BeGeN2 in I-42d
functional: DFT (r2SCAN)
enthalpy of formation: -0.74 eV/atom

Co10CrTi4Ge5 in R-3m
functional: DFT (r2SCAN)
enthalpy of formation: -0.42 eV/atom